Simulation summary

PET-OMat-S (machine-learned potential) predicts that Fe₆Ir₂RhAu₃ (space group C2/m) has a unit cell volume of 340.0 Å³ and a number of atoms in the cell of 24.